{"formula": "CaInSe₂", "sg": "P4/nmm", "xc": "r²SCAN+rVV10, for the best-conducting or the mean polarisation", "photon energy at which transitions between bands give an ε2 of 1 for the best-conducting or the mean polarisation [eV]": 2.14, "energy of the lowest plasmon for the best-conducting or the mean polarisation [eV]": 1.78}
{"formula": "CaCuSb", "sg": "P6₃/mmc", "xc": "r²SCAN+rVV10, for the best-conducting or the mean polarisation", "photon energy at which transitions between bands give an ε2 of 1 for the best-conducting or the mean polarisation [eV]": 1.42}